Calculated properties

At the DFT (r2SCAN) level, MgSbF₅ [P2₁/c] shows an rms displacement of Mg along the a axis at 298 K of 0.087 Å, a b-axis RMS displacement of Mg at 298 K of 0.090 Å, a root mean square atomic displacement (Mg, ∥ c, 298 K) of 0.092 Å, an rms displacement of Sb along the a axis at 298 K of 0.091 Å, a b-axis RMS displacement of Sb at 298 K of 0.089 Å and a root mean square atomic displacement (Sb, ∥ c, 298 K) of 0.083 Å. According to r2SCAN+rVV10, β-NaFeO2-type LiInSe₂ has an rms displacement of Se along the a axis at 298 K of 0.130 Å, a b-axis RMS displacement of Se at 298 K of 0.127 Å and a root mean square atomic displacement (Se, ∥ c, 298 K) of 0.126 Å. According to DFT (r2SCAN), CsInP₂O₇ [P2₁/c] has an rms displacement of P along the a axis at 298 K of 0.080 Å, a b-axis RMS displacement of P at 298 K of 0.082 Å, a root mean square atomic displacement (P, ∥ c, 298 K) of 0.078 Å, an rms displacement of O along the a axis at 298 K of 0.113 Å, a b-axis RMS displacement of O at 298 K of 0.120 Å and a root mean square atomic displacement (O, ∥ c, 298 K) of 0.120 Å. According to r2SCAN+rVV10, K₂LiCdCl₅ [Cmc2₁] has an rms displacement of K along the a axis at 298 K of 0.143 Å, a b-axis RMS displacement of K at 298 K of 0.169 Å, a root mean square atomic displacement (K, ∥ c, 298 K) of 0.188 Å, an rms displacement of Li along the a axis at 298 K of 0.160 Å, a b-axis RMS displacement of Li at 298 K of 0.197 Å and a root mean square atomic displacement (Li, ∥ c, 298 K) of 0.183 Å. According to r2SCAN+U, Sr8Fe2Ru2O13 [C2/m] has an rms displacement of Ru along the a axis at 298 K of 0.073 Å, a b-axis RMS displacement of Ru at 298 K of 0.062 Å, a root mean square atomic displacement (Ru, ∥ c, 298 K) of 0.066 Å, an rms displacement of O along the a axis at 298 K of 0.099 Å, a b-axis RMS displacement of O at 298 K of 0.080 Å and a root mean square atomic displacement (O, ∥ c, 298 K) of 0.094 Å. At the DFT (r2SCAN) level, Ba₂Ru₃O₁₀ [C2/m] shows an rms displacement of O along the a axis at 298 K of 0.091 Å, a b-axis RMS displacement of O at 298 K of 0.092 Å and a root mean square atomic displacement (O, ∥ c, 298 K) of 0.093 Å. At the DFT (r2SCAN) level, La₂YAgS₅ [Cmc2₁] shows an rms displacement of Ag along the a axis at 298 K of 0.187 Å, a b-axis RMS displacement of Ag at 298 K of 0.248 Å, a root mean square atomic displacement (Ag, ∥ c, 298 K) of 0.131 Å, an rms displacement of La along the a axis at 298 K of 0.092 Å, a b-axis RMS displacement of La at 298 K of 0.089 Å and a root mean square atomic displacement (La, ∥ c, 298 K) of 0.095 Å. According to DFT (r2SCAN), Sr5Co2N4 [P4/ncc] has a root mean square atomic displacement (Sr, ∥ c, 298 K) of 0.095 Å, an rms thermal displacement of Sr atoms normal to the c axis at 298 K of 0.093 Å, a root mean square atomic displacement (Co, ∥ c, 298 K) of 0.084 Å, an rms thermal displacement of Co atoms normal to the c axis at 298 K of 0.093 Å, a root mean square atomic displacement (N, ∥ c, 298 K) of 0.093 Å and an rms thermal displacement of N atoms normal to the c axis at 298 K of 0.113 Å. At the DFT (r2SCAN) level, Rb₄ThO₄ [C2/m] shows an rms displacement of Rb along the a axis at 298 K of 0.139 Å, a b-axis RMS displacement of Rb at 298 K of 0.131 Å, a root mean square atomic displacement (Rb, ∥ c, 298 K) of 0.139 Å, an rms displacement of Th along the a axis at 298 K of 0.103 Å, a b-axis RMS displacement of Th at 298 K of 0.076 Å and a root mean square atomic displacement (Th, ∥ c, 298 K) of 0.111 Å. According to r2SCAN+U, Fe₂(HPO₃)₃ [P6₃/m] has a root mean square atomic displacement (Fe, ∥ c, 298 K) of 0.074 Å, an rms thermal displacement of Fe atoms normal to the c axis at 298 K of 0.116 Å, a root mean square atomic displacement (H, ∥ c, 298 K) of 0.181 Å, an rms thermal displacement of H atoms normal to the c axis at 298 K of 0.171 Å, a root mean square atomic displacement (P, ∥ c, 298 K) of 0.088 Å and an rms thermal displacement of P atoms normal to the c axis at 298 K of 0.102 Å. According to DFT (r2SCAN), Ba2HfO4 [I4/mmm] has a root mean square atomic displacement (Ba, ∥ c, 298 K) of 0.073 Å, an rms thermal displacement of Ba atoms normal to the c axis at 298 K of 0.089 Å, a root mean square atomic displacement (Hf, ∥ c, 298 K) of 0.067 Å, an rms thermal displacement of Hf atoms normal to the c axis at 298 K of 0.054 Å, a root mean square atomic displacement (O, ∥ c, 298 K) of 0.094 Å and an rms thermal displacement of O atoms normal to the c axis at 298 K of 0.104 Å. At the DFT (r2SCAN) level, BaAl2Si2O8 [P21/c] shows an rms displacement of Ba along the a axis at 298 K of 0.087 Å, a b-axis RMS displacement of Ba at 298 K of 0.088 Å, a root mean square atomic displacement (Ba, ∥ c, 298 K) of 0.103 Å, an rms displacement of Al along the a axis at 298 K of 0.075 Å, a b-axis RMS displacement of Al at 298 K of 0.072 Å and a root mean square atomic displacement (Al, ∥ c, 298 K) of 0.077 Å. At the DFT (r2SCAN) level, Ba(BrO₃)₂ [C2/c] shows an rms displacement of Ba along the a axis at 298 K of 0.104 Å, a b-axis RMS displacement of Ba at 298 K of 0.121 Å, a root mean square atomic displacement (Ba, ∥ c, 298 K) of 0.105 Å, an rms displacement of Br along the a axis at 298 K of 0.106 Å, a b-axis RMS displacement of Br at 298 K of 0.132 Å and a root mean square atomic displacement (Br, ∥ c, 298 K) of 0.113 Å. According to r2SCAN+rVV10, K2LiInBi2 [Ibam] has an rms displacement of In along the a axis at 298 K of 0.129 Å, a b-axis RMS displacement of In at 298 K of 0.136 Å, a root mean square atomic displacement (In, ∥ c, 298 K) of 0.122 Å, an rms displacement of Bi along the a axis at 298 K of 0.124 Å, a b-axis RMS displacement of Bi at 298 K of 0.141 Å and a root mean square atomic displacement (Bi, ∥ c, 298 K) of 0.127 Å. According to DFT (r2SCAN), YNbO₄ [P2/c] has an rms displacement of Y along the a axis at 298 K of 0.063 Å, a b-axis RMS displacement of Y at 298 K of 0.065 Å, a root mean square atomic displacement (Y, ∥ c, 298 K) of 0.063 Å, an rms displacement of Nb along the a axis at 298 K of 0.058 Å, a b-axis RMS displacement of Nb at 298 K of 0.062 Å and a root mean square atomic displacement (Nb, ∥ c, 298 K) of 0.055 Å. According to r2SCAN+U, Cr₂O(PO₄) [C2/c] has an rms displacement of Cr along the a axis at 298 K of 0.062 Å, a b-axis RMS displacement of Cr at 298 K of 0.070 Å, a root mean square atomic displacement (Cr, ∥ c, 298 K) of 0.074 Å, an rms displacement of P along the a axis at 298 K of 0.053 Å, a b-axis RMS displacement of P at 298 K of 0.059 Å and a root mean square atomic displacement (P, ∥ c, 298 K) of 0.058 Å.